Simulation summary

Q: What does r2SCAN+rVV10 give for Rb4Pb3Sn in P-43n?
A: The unit cell volume is 2824 Å³ and the number of atoms in the cell is 64.

Task: estimate the r²SCAN result for Nb3Fe3C in #227.
Answer: unit cell volume 1521 Å³ and number of atoms in the cell 112

Q: What does PBE give for GaB3As4 in #215?
A: The unit-cell volume (8 atoms) is 129.8 Å³.

Q: What does r2SCAN+rVV10 give for Sb4Te3Se3 in #8?
A: The unit cell volume is 601.8 Å³ and the number of formula units Z is 2.

Task: estimate the PET-MAD-S 1.6 (machine-learned potential) result for GeTi3O8 in #115.
Answer: volume of the unit cell (12 atoms) 134.1 Å³

Q: What does PET-MAD-S 1.6 (machine-learned potential) give for CdSnSeTe in #156?
A: The volume of the unit cell is 136.8 Å³ and the number of atoms in the cell is 4.

Q: What does r²SCAN give for MoRuP2 in P63/mmc?
A: The volume of the unit cell is 114.1 Å³ and the number of formula units Z is 2.

Task: estimate the r2SCAN+U+rVV10 result for HgVCl2 in #164.
Answer: unit cell volume 98.36 Å³ and number of atoms in the cell 4

Task: estimate the LDA result for MgZnTe2 in #156.
Answer: volume of the unit cell 475.3 Å³ and number of formula units Z 4

Q: What does PET-OMat-S (machine-learned potential) give for MoSn5 in #140?
A: The volume of the unit cell (24 atoms) is 586.4 Å³ and the volume per atom is 24.43 Å³.

Task: estimate the r2SCAN+rVV10 result for La4AuTe3 in #65.
Answer: unit-cell volume (16 atoms) 527.2 Å³

Q: What does PBE give for NiCdZn2O4 in #38?
A: The cell volume V (16 atoms) is 221.8 Å³.